Calculated properties

PbGe$_{9}$ [R3m, no. 160] | GFN1-xTB (tight binding) | conventional cell volume (hexagonal axes, Z = 3): 775.9 Å³
Al$_{4}$Ga$_{2}$AsP$_{5}$ [P3m1, no. 156] | HSE | conventional cell volume (12 atoms): 250.2 Å³ | volume per atom: 20.85 Å³
SiSe$_{2}$F$_{5}$ [C2/m, no. 12] | r2SCAN+D3(BJ) | conventional cell volume (Z = 2): 250.4 Å³ | volume per atom: 15.65 Å³
In6P2As3Sb [P2/m] | GGA-PBEsol | conventional cell volume (Z = 1): 271.9 Å³
Gd$_{4}$O$_{5}$ [C2, no. 5] | r²SCAN | conventional cell volume (72 atoms): 1250 Å³
Pt$_{2}$PbSrBa$_{2}$O$_{6}$ [Cm, no. 8] | r2SCAN+rVV10 | conventional cell volume (24 atoms): 393.1 Å³
GeSi$_{2}$O$_{6}$ [P4$_{3}$2$_{1}$2, no. 96] | r²SCAN | conventional cell volume (36 atoms): 515.9 Å³
SnNb3Se6 [P63/mcm] | r²SCAN | conventional cell volume: 481.2 Å³ | number of formula units Z: 2